| Compound | Symmetry | Theory | Hull distance [meV per atom] | E_coh per atom [eV per atom] | Volumetric mass density [g cm⁻³] |
|---|---|---|---|---|---|
| ZnNbO₃F | C2/m | r2SCAN | 21 | 5.50 | 4.66 |